EAM (force field) gives fluorite-type Al$_{2}$Pt [Fm$\bar{3}$m, cubic] a cell volume V of 202.7 Å³ and a number of atoms in the cell of 12.
MACE-MPA-0 (machine-learned potential) predicts that Al$_{2}$Cu$_{3}$InO$_{6}$ [C2/m, monoclinic] has a conventional cell volume (24 atoms) of 277.2 Å³.
PET-OMat-S (machine-learned potential) gives spinel In$_{2}$MgSe$_{4}$ a volume of the unit cell of 1505 Å³ and a number of atoms in the cell of 56.
r2SCAN meta-GGA gives LiO$_{5}$SiTa [C2/c, monoclinic] a volume of the unit cell of 382.4 Å³ and a number of atoms in the cell of 32.
BEEF-vdW gives Co$_{8}$TaTiW$_{2}$ [P3m1, trigonal] a unit cell volume of 147.2 Å³, a number of atoms in the cell of 12 and a volume per atom of 12.26 Å³.
MACE-MPA-0 (machine-learned potential) gives Be$_{3}$Bi$_{2}$InP [P$\bar{6}$m2, hexagonal] (remark: doubtful: it relaxed to a cell whose proportions differ from the given one's by over 8%) a volume of the conventional unit cell of 150.6 Å³, a number of atoms in the cell of 7 and a volume per atom of 21.51 Å³.
DFT (PBEsol) gives Ni [I4/mmm] a conventional cell volume of 20.78 Å³, a number of atoms in the cell of 2 and a volume per atom of 10.39 Å³.
r2SCAN meta-GGA gives CsK2ReO4 [I-4] a conventional cell volume of 333.1 Å³ and a number of atoms in the cell of 16.